| Crystal | Symmetry | Functional | ΔE$_{f}$ [eV/atom] |
|---|---|---|---|
| Ta2WO7 | P21/c | r²SCAN+rVV10 | -2.8 |